Calculated properties

Calculations on Ba3LaS4 [P2/c] with r²SCAN yield a unit cell volume (16 atoms) of 491.9 Å³.
With PBEsol, we obtain for O8V2Zn3 [P-1] a unit cell volume of 159.9 Å³ and a number of atoms in the cell of 13.
Calculations on Ag3O [P6_322] with r²SCAN yield a unit cell volume (8 atoms) of 127.5 Å³.
Calculations on Sc2SnTe4 [C2/m] with HSE06 yield a unit cell volume of 452.3 Å³, a number of atoms in the cell of 14 and a volume per atom of 32.31 Å³.
With r²SCAN, we obtain for FeMn2Ni2Pt [P4mm] a unit cell volume (6 atoms) of 77.41 Å³.
With r²SCAN, we obtain for Cu3GaMg2 [P4_132] a unit cell volume of 348.2 Å³, a number of atoms in the cell of 24 and a volume per atom of 14.51 Å³.
Calculations on rocksalt MgS [Fm-3m] with r2SCAN+U+rVV10 yield a unit cell volume of 139.8 Å³ and a number of formula units Z of 4.
Calculations on Cu2Pd4ScY [Cmmm] with r²SCAN yield a unit cell volume of 257.5 Å³, a number of formula units Z of 2 and a volume per atom of 16.09 Å³.